{"compound": "Ti4Pt4GeSi3", "space_group": "I-42m", "method": "DFT (PBEsol)", "unit cell volume (24 atoms) [Å³]": 402.5, "volume per atom [Å³]": 16.77}
{"compound": "Ag2SnS2Te", "space_group": "Cmc21", "method": "r2SCAN meta-GGA", "unit cell volume (Z = 4) [Å³]": 654.7}
{"compound": "I8In2Mn", "space_group": "C2/m", "method": "r2SCAN+U+rVV10", "unit cell volume [Å³]": 901.1, "number of atoms in the cell": 22, "volume per atom [Å³]": 40.96}
{"compound": "GeY7", "space_group": "P2_1/c", "method": "r2SCAN meta-GGA", "unit cell volume (32 atoms) [Å³]": 1010}
{"compound": "Br8TaY", "space_group": "P2", "method": "PBE+D3(BJ)", "unit cell volume [Å³]": 325.3, "number of formula units Z": 1, "volume per atom [Å³]": 32.53}
{"compound": "Br6CdGe2", "space_group": "P-3m1", "method": "rev-vdW-DF2", "unit cell volume (Z = 1) [Å³]": 264.7}
{"compound": "rhombohedral Br3Cr", "method": "RPBE", "remark": "it relaxed far from the starting structure", "unit cell volume (hexagonal axes, Z = 6) [Å³]": 874.3}
{"compound": "AlGaIn2Sb4", "space_group": "Pmm2", "method": "PET-OMAD-S (machine-learned potential)", "unit cell volume [Å³]": 252.9, "number of formula units Z": 1, "volume per atom [Å³]": 31.62}